Formula & Symmetry & Theory & Volume of the conventional unit cell [Å³] & Number of atoms in the cell & Volume per atom [Å³] \\
\hline
Cr$_5$B$_2$Si & I4/mcm & DFT-r2SCAN & 318.1 & 32 & 9.940 \\